formula  space group  method  wavelength of the reflectance dip [nm]  reflectance at the dip [%]
β-LiSn  -  r²SCAN  680  57
Sr3Fe2PtO9  P-3m1  r2SCAN+U  480  13
Rh7Pt3  C2/m  r²SCAN  400  74
Sr2PtZnN  P21/m  r²SCAN  740  33
In3Te  P4/mmm  r2SCAN+rVV10  470  69
La3Cu2Zn  Cmmm  r²SCAN  670  54
Nb3Zn  Pm-3m  r²SCAN  660  55
Nb2FePd  P4/mmm  r²SCAN  410  53